formula	symmetry	method	result
MgInBi2	P4/mmm, tetragonal	r2SCAN+rVV10	ΔE_hull 123 meV/atom; atomisation energy per atom 2.41 eV per atom; electronic density of states at the Fermi level N(EF) 0.46 per eV per atom; unrenormalised electronic heat capacity coefficient 4.32 mJ/(mol K²); volumetric mass density 8.31 g/cm³; SOC-corrected formation energy -0.013 eV per atom
HoCu4In	F-43m, cubic	DFT-r2SCAN	ΔE_hull 0.0 meV/atom; electronic density of states at the Fermi level N(EF) 0.05 per eV per atom; unrenormalised electronic heat capacity coefficient 0.72 mJ/(mol K²); volumetric mass density 9.72 g/cm³
Sr2Pt5Si4	Fmmm, orthorhombic	DFT-r2SCAN	ΔE_hull 99 meV/atom; atomisation energy per atom 5.49 eV per atom; electronic density of states at the Fermi level N(EF) 0.44 per eV per atom; unrenormalised electronic heat capacity coefficient 11.4 mJ/(mol K²); volumetric mass density 10.05 g/cm³; SOC-corrected formation energy -0.859 eV per atom
LaNi2BiAs	P4/nmm, tetragonal	DFT-r2SCAN	ΔE_hull 62 meV/atom; atomisation energy per atom 4.35 eV per atom; electronic density of states at the Fermi level N(EF) 0.39 per eV per atom; unrenormalised electronic heat capacity coefficient 4.60 mJ/(mol K²); volumetric mass density 9.17 g/cm³; SOC-corrected formation energy -0.651 eV per atom
MoNi2Pt	Pnma	DFT-r2SCAN	ΔE_hull 0.0 meV/atom; atomisation energy per atom 5.35 eV per atom; electronic density of states at the Fermi level N(EF) 0.76 per eV per atom; unrenormalised electronic heat capacity coefficient 7.16 mJ/(mol K²); volumetric mass density 13.22 g/cm³; SOC-corrected formation energy -0.191 eV per atom
ThMgHg	P-62m	DFT-r2SCAN	ΔE_hull 0.0 meV/atom; atomisation energy per atom 3.02 eV per atom; electronic density of states at the Fermi level N(EF) 0.21 per eV per atom; unrenormalised electronic heat capacity coefficient 1.50 mJ/(mol K²); volumetric mass density 9.82 g/cm³; SOC-corrected formation energy -0.379 eV per atom
NbPd6Te	P4/mmm, tetragonal	DFT-r2SCAN	ΔE_hull 49 meV/atom; atomisation energy per atom 4.49 eV per atom; electronic density of states at the Fermi level N(EF) 0.45 per eV per atom; unrenormalised electronic heat capacity coefficient 8.48 mJ/(mol K²); volumetric mass density 11.02 g/cm³; SOC-corrected formation energy -0.326 eV per atom
Zr3CoZn	C2/m, monoclinic	DFT-r2SCAN	ΔE_hull 114 meV/atom; atomisation energy per atom 4.80 eV per atom; electronic density of states at the Fermi level N(EF) 1.05 per eV per atom; unrenormalised electronic heat capacity coefficient 12.45 mJ/(mol K²); volumetric mass density 6.92 g/cm³